Formula, Space group, Case, Theory, Remark, Result
Ti2MoAl intermetallic, -, "slab model of the (110) surface, ca. 14 Å thick, outermost titanium exchanged for tungsten", DFT (PBEsol), -, mean nearest-neighbour (NN) spacing 2.639 Å; out-of-plane distance between the outermost atoms 12.05 Å; distance from a substituted site to the nearest host atom in the film 2.545 Å
CrAu8 intermetallic, I4/mmm, -, r2SCAN meta-GGA, -, reflectance at 450 nm 48 %; reflectance at 550 nm 59 %; reflectance at 633 nm 72 %; reflectance at 650 nm 74 %
AuC4N3, Ima2, -, PET-OMAD-S+D3(BJ) (machine-learned potential), doubtful: it relaxed to a cell whose proportions differ from the given one's by over 8%, ω_max(Γ) of the simulation cell 2306 1/cm
Ba8Sr7Bi8In8RhO48, P1, (10-1) slab, r2SCAN meta-GGA, -, surface energy γ 0.93 J m-2